When rhombohedral perovskite potassium niobate is calculated with MS2, the cell volume V (hexagonal axes) is 198.9 Å³ and the number of atoms in the cell is 15.
We ran r2SCAN on Cs2Al2Sb2O7 (P-3m1) and found that its cell volume V is 254.4 Å³ and its number of formula units Z is 1.
When In2Sc2GaAlN6 (Cm) is calculated with SevenNet-l3i5 (machine-learned potential), the cell volume V (Z = 2) is 330.7 Å³.
We ran r2SCAN on SrLaAl3O7 (Cmm2) and found that its cell volume V (48 atoms) is 651.4 Å³.
When WAu5 (P-62m) is calculated with EAM (force field), the cell volume V is 104.1 Å³ and the number of atoms in the cell is 6.
When La4YS5 (I4/m) is calculated with r2SCAN, the cell volume V (20 atoms) is 492.8 Å³.
When CuMnTe4O10 (P42/nbc) is calculated with r2SCAN+U, the cell volume V is 985.0 Å³ and the number of formula units Z is 4.
When CSe2 (Cmce) is calculated with r2SCAN+D3(BJ), the cell volume V is 346.6 Å³ and the number of atoms in the cell is 12.
When Ru4Ge3Si (R3) is calculated with PBE, the cell volume V (hexagonal axes) is 343.4 Å³ and the number of atoms in the cell is 24.
When SrSnS3 (Cmcm) is calculated with HSE12+SOC, the cell volume V is 456.2 Å³ and the number of formula units Z is 4.
We ran r2SCAN on α-thorium pyrophosphate and found that its cell volume V (40 atoms) is 724.8 Å³.
When CsPbI2Br (Pnma) is calculated with LDA, the cell volume V is 828.2 Å³ and the number of atoms in the cell is 20.
When Sc2Au3Ag (P4mm) is calculated with PET-OMat-S (machine-learned potential), the cell volume V is 112.6 Å³ and the number of atoms in the cell is 6.
When ZrTiNi2Ge4 (P4mm) is calculated with r2SCAN, the cell volume V is 122.6 Å³ and the number of formula units Z is 1.
When Sr2AlSi2O6N (P-421m) is calculated with r2SCAN+rVV10, the cell volume V is 317.0 Å³ and the number of formula units Z is 2.
When Rb2PaS3 (C2/m) is calculated with r2SCAN+rVV10, the cell volume V is 722.9 Å³, the number of atoms in the cell is 24 and the volume per atom is 30.12 Å³.
When AlBN2 (Pna21) is calculated with r2SCAN, the cell volume V is 127.5 Å³ and the number of formula units Z is 4.
When Ba6Mn5V2O3(PO4)(P2O7)5 (P1) is calculated with r2SCAN+U, the cell volume V is 875.2 Å³ and the number of atoms in the cell is 66.
We ran r2SCAN+rVV10 on GeSb2S7 (P-1) and found that its cell volume V is 513.6 Å³ and its number of formula units Z is 2.
When Hg2SSe (Cm) is calculated with PBEsol, the cell volume V (16 atoms) is 436.4 Å³.
When Mg4SeTe3 (R3m) is calculated with PBEsol, the cell volume V (hexagonal axes, 24 atoms) is 754.9 Å³.
We ran r2SCAN on V2Ru (P-3m1) and found that its cell volume V is 39.93 Å³ and its number of formula units Z is 1.
When GaAl3As4 (P2/m) is calculated with PBEsol, the cell volume V is 146.2 Å³ and the number of atoms in the cell is 8.
We ran r2SCAN on Sn3Si7 (I-4m2) and found that its cell volume V (20 atoms) is 480.3 Å³.